CoFeN$_{2}$ [R3m, no. 160] by DFT (r2SCAN) → cell volume (hexagonal axes, Z = 3) 122.8 Å³
SrC$_{2}$ [C2/m, no. 12] by DFT (PBEsol) → cell volume (Z = 4) 224.5 Å³
WTiSiGe$_{3}$ [C2, no. 5] by DFT (PBEsol) → cell volume 177.5 Å³, number of formula units Z 2
Cu5NbO4 [P-1] by DFT (r2SCAN) → cell volume (Z = 8) 1023 Å³, volume per atom 12.79 Å³
Sc$_{4}$SbTeS$_{2}$ [P2/m, no. 10] by DFT (PBEsol) → cell volume 163.3 Å³, number of formula units Z 1, volume per atom 20.41 Å³
Ta$_{3}$Al$_{5}$ [P4/mmm, no. 123] by DFT (r2SCAN) → cell volume (Z = 1) 129.2 Å³, volume per atom 16.15 Å³
Ag$_{2}$SiTe$_{3}$ [Imm2, no. 44] by PET-OMat-S (machine-learned potential) → cell volume 375.9 Å³, number of atoms in the cell 12
CdP$_{2}$ [I4$_{1}$22, no. 98] by PET-MAD-S 1.6 (machine-learned potential) → cell volume (Z = 4) 271.1 Å³